First-principles data

According to r²SCAN, aluminium tungstate (R32, rhombohedral) has a net moment per formula unit of 0.00 μB. According to r²SCAN, Ti2Co3Sn (P-3m1, trigonal) has a total spin moment per formula unit of 3.0 μB. According to r²SCAN, MgZrNiZn3 (R3m) has a net moment of 0.00 μB/formula unit. At the HSEsol level, Rb2Be3TeSe3 (Cc) shows a total magnetic moment of 0.00 μB per formula unit. At the r2SCAN+rVV10 level, CsCd2Br5 (P2_1/m, monoclinic) shows a total spin moment per formula unit of 0.00 μB. At the r²SCAN level, InWN3 (Pnma, orthorhombic) shows a net moment m per formula unit of 0.00 Bohr magnetons. At the r²SCAN level, ZrMnB4 (Pbam, orthorhombic) shows a total spin moment of 0.00 μB/formula unit. At the r²SCAN level, GdZn3N3 (P6_3/mmc, hexagonal) shows a magnetic moment of 0.00 μB per formula unit. At the r²SCAN level, ZrW2Mn9 (R-3m, rhombohedral) shows a magnetic moment of 0.00 μB/formula unit. According to r2SCAN+rVV10, FeGeS2 (P-1, triclinic) has a magnetic moment of 0.03 μB/formula unit. At the r²SCAN level, Sc6Ir2B (P4/mmm) (remark: the magnetic order is undecided) shows a magnetic moment per formula unit of 1.77 μB. At the r2SCAN+rVV10 level, Ga2PSe (P4_2/m, tetragonal) shows a total magnetic moment of 0.00 μB/formula unit. According to LDA (VWN), GdScSb4 (Amm2, orthorhombic) (remark: another spin order may be lower) has a net moment per formula unit of 6.86 μB. At the r2SCAN+rVV10 level, SrIr2Sn2 (P4/nmm, tetragonal) shows a magnetic moment of 0.00 μB per formula unit. According to r2SCAN+U, Cu4GeO6 (C222, orthorhombic) has a magnetic moment of 0.00 μB per formula unit. According to r²SCAN, NaBa2AgH6 (Fm-3m) has a magnetic moment of 0.00 μB/formula unit.